compound & space group & theory & resistivity ρ at 300 K [μΩ-cm] \\
\hline
InAuPdSb & P3m1 & PBEsol & 15.0 \\